* Na3BeAlSi2O8 (P2_12_12): r2SCAN formation energy from the elements -2.83 eV per atom
* ScAlB4 (Cmmm): r2SCAN R(450 nm) 44 %, R(550 nm) 45 %, R(633 nm) 50 %, R(650 nm) 51 %
* Tl2BeSiTe4 (I-42m): r2SCAN+rVV10 effective mass of conduction electrons within the a–b plane 0.44 m_0, electron effective mass me* along the c direction 0.45 m_0
* Cs2KHSe2O8 (C2/m): G0W0+BSE ground-state direct-exciton binding energy 2.517 eV, photon energy of the first optically allowed exciton resonance 6.727 eV, index of refraction n at a wavelength of 589 nm accounting for electron-hole attraction 1.572
* Cd4BeTe5 (R3m), uniaxially strained by +2% along [0001]: r2SCAN energy difference ΔE with respect to the unstrained lattice 2.545 meV atom⁻¹, σ_uniaxial (tensile > 0) 1.257 GPa
* ordered CaRhAs0.5P0.5 (Pmc2_1): r2SCAN arsenic electric field gradient (Vzz) 3.02 ×10²¹ V/m², EFG asymmetry (As) 0.38, magnitude of CQ(As) 22.7 MHz, highest ν_NQR(As) 11.6 MHz, phosphorus electric field gradient (Vzz) 5.83 ×10²¹ V/m², EFG asymmetry (P) 0.34
* antiperovskite K3OI, substitutional Tm on the K site: HSE06 (remark: further charges may be stable; 4f levels left out) E(2+/+) - E_VBM 1.52 eV, E_CBM - E(2+/+) 0.85 eV, E(+/0) - E_VBM 1.78 eV, E_CBM - E(+/0) 0.60 eV
* Ta6WC7 (C2/m), (100) surface, 9.8 Å film: r2SCAN+SOC (remark: doubtful: it includes the strain energy of another functional's geometry) surface energy γ 2.17 J/m2
* rhombohedral Ca3SiO5 (R3m): r2SCAN largest electronic linear electro-optic coefficient r^el 0.24 pm/V
* In2GaF5 (C2/c): r2SCAN with spin–orbit coupling spin splitting of the valence band 0.00 meV, valence-band spin-splitting constant 0.00 eV Å, spin-orbit-induced spin splitting in the conduction band 0.00 meV, conduction-band spin-splitting coefficient α 0.00 eV Å
* BaZrNbSe5 (P1): r2SCAN density 5.12 g cm⁻³, cohesive energy (E_coh) 4.90 eV per atom, total density of states (TDOS) at EF 0.093 per eV per atom
* ordered Hf0.5Zr0.5O2 (Pc), gallium–strontium defect pair (Ga_Hf–Sr_Hf), atomically ordered alloy: r2SCAN binding energy Eb (Ga_Hf′ + Sr_Hf′′ → (Ga_Hf–Sr_Hf)′′′, energy cost of separating the pair) 0.08 eV
* Ni9CuGe2 (P4/mmm): r2SCAN with spin–orbit coupling magnetic hardness parameter κ 1.74, upper bound on (BH)_max 14 kJ/m³, net spin magnetization 0.27 T
* Sr3Ga2P4 (Pnnm), electrons: HSE06 with spin–orbit coupling peak thermoelectric power factor per relaxation time at 300 K 11 ×10¹⁰ W/(m K² s), peak thermoelectric power factor per relaxation time at 600 K 24 ×10¹⁰ W/(m K² s), peak thermoelectric power factor per relaxation time at 900 K 35 ×10¹⁰ W/(m K² s)
* LiHgPaCl6 (P-31c): r2SCAN+rVV10 mercury 5d occupation number per atom 10, occupied Hg 5d band centre relative to the VBM -3.68 eV, protactinium 6d occupation number per atom 2.5, protactinium 5f occupation number per atom 1.6, occupied Pa 5f band centre relative to the VBM -2.74 eV, chlorine 3p occupation number per atom 5.3
* Y2TeSeF2 (C2/m), biaxial ε∥ = -0.5%, (010) plane: r2SCAN softest optical mode frequency at q = 0 (negative if unstable) 31.80 cm^-1, average ε∞ 5.766, long-wavelength refractive index n∞ averaged over polarisation directions 2.401
* ordered Sr0.5Ca0.5CO3 (Pmc2_1), conduction electrons: r2SCAN with spin–orbit coupling peak thermoelectric power factor per relaxation time at 300 K 5.6 ×10¹⁰ W/(m K² s), peak thermoelectric power factor per relaxation time at 600 K 15 ×10¹⁰ W/(m K² s), peak thermoelectric power factor per relaxation time at 900 K 20 ×10¹⁰ W/(m K² s)
* SiH2F2 (C2/c): RPA@r2SCAN formation energy from the elements -1.64 eV per atom
* indium fluoride (InF3) (Pnma): r2SCAN single-crystal elastic constant C11 54.4 GPa, single-crystal elastic constant C12 -5.7 GPa, single-crystal elastic constant C13 20.2 GPa, single-crystal elastic constant C22 96.6 GPa, single-crystal elastic constant C23 -17.8 GPa, single-crystal elastic constant C33 33.9 GPa
* Mg4Ag5Zn (P4/mmm): r2SCAN R(450 nm) 77 %, R(550 nm) 72 %, R(633 nm) 62 %, R(650 nm) 61 %
* Al3PAsSb (Cm): PBEsol formation energy from the elements -0.34 eV per atom
* Pd2Pt3Sb2 (C2/m): r2SCAN avg. Bader charge (Pd) -0.11 e, avg. Bader charge (Pt) -0.50 e, avg. Bader charge (Sb) 0.86 e
* Y3Sc2Ru2 (C2/m): r2SCAN shear modulus 23.2 GPa, E 61.9 GPa, transverse contraction ratio 0.33, density 5.54 g cm⁻³, K 60.7 GPa, elastic anisotropy (universal index) 1.4
* FeCoIr6 (P4/mmm): r2SCAN iron 3d density of states at the Fermi energy per eV per iron atom 0.45, cobalt 3d density of states at the Fermi energy per eV per cobalt atom 0.60, iridium 5d density of states at the Fermi energy per eV per iridium atom 0.77